[r2SCAN+rVV10] orthorhombic Sr₃CaSb₂S (space group #71): 11 component of the elastic stiffness tensor in Voigt notation = 92.8 GPa, 12 component of the elastic stiffness tensor in Voigt notation = 6.1 GPa, 13 component of the elastic stiffness tensor in Voigt notation = 18.1 GPa, 22 component of the elastic stiffness tensor in Voigt notation = 101 GPa, 23 component of the elastic stiffness tensor in Voigt notation = 10.9 GPa, 33 component of the elastic stiffness tensor in Voigt notation = 92.0 GPa
[r2SCAN with HSE06 band edges] zircon-type LuVO4 (space group I41/amd), V vacancy (remark: further charges may be stable): no. of unpaired e⁻ (charge +2) = 1, no. of unpaired e⁻ (charge +1) = 0.00, no. of unpaired e⁻ (charge -1) = 0.00, no. of unpaired e⁻ (charge -2) = 1, no. of unpaired e⁻ (charge -3) = 0.00
[r²SCAN] tetragonal Y₂TiNbGe₂ (space group #115): shear modulus = 57.2 GPa, E-modulus = 144 GPa, Poisson ratio = 0.26, density ρ = 6.10 g/cm^3, bulk modulus (K) = 98.6 GPa, Ranganathan–Ostoja-Starzewski anisotropy index = 0.76
[r2SCAN+rVV10] CuTe(001) on a SiGe(110) substrate: shortest nearest-neighbour distance across the interface = 2.61 Å, interface dipole potential = -0.01 eV
[r²SCAN] trigonal Zr₄Sn₂CN (space group #164), (112̄0) surface, 6.6 Å thick layer: mean NN distance = 2.386 Å, z_max − z_min of the slab's atomic positions = 5.079 Å, smallest interatomic separation = 2.100 Å
[r²SCAN] trigonal Ba₃CaRu₂O₉ (space group #164), T = 300 K: intragrain lattice thermal conductivity along a for a grain size of 100 nm = 3.1 W/(m K), lattice thermal conductivity along the b axis within a single 100 nm grain = 3.1 W/(m K), lattice thermal conductivity along the c axis within a single 100 nm grain = 2.6 W/(m K)
[r²SCAN] tetragonal SrGa₄ (space group #139) (remark: metallic, and in good metals electrons carry most of the heat): Wiedemann–Franz estimate of κe at T = 300 K = 39 W/(m K), Pugh's ratio B/G = 1.82, compressional wave velocity = 4.17 km s⁻¹, shear wave velocity = 2.35 km s⁻¹, average elastic wave velocity vm = 2.61 km s⁻¹, Debye temp. = 283 K, minimum lattice thermal conductivity = 0.65 W/(m K)
[r2SCAN with HSE06's shift] amorphous Zn74Sn14In12 oxide (remark: a learned potential made the glass): real part of the refractive index at 633 nm = 2.117